Computed values

At the r2SCAN level, Sr2Sc4As3O2 (I4/mmm, no. 139) shows a mean Bader basin volume V_Bader of Sr of 19.9 Å3, a mean Bader basin volume V_Bader of Sc of 11.2 Å3, a mean Bader basin volume V_Bader of As of 35.6 Å3 and a mean Bader basin volume V_Bader of O of 13.9 Å3.

At the r2SCAN level, MgRuO4 (P21/c, no. 14) shows a mean Bader basin volume V_Bader of Mg of 4.6 Å3, a mean Bader basin volume V_Bader of Ru of 9.3 Å3 and a mean Bader basin volume V_Bader of O of 12.6 Å3.

According to r2SCAN, La7Ir5 (C2/m, no. 12) has a mean Bader basin volume V_Bader of La of 24.1 Å3 and a mean Bader basin volume V_Bader of Ir of 33.3 Å3.

According to r2SCAN, Zr6CP2 (C2/m) has a mean Bader basin volume V_Bader of Zr of 17.3 Å3, a mean Bader basin volume V_Bader of C of 14.6 Å3 and a mean Bader basin volume V_Bader of P of 22.7 Å3.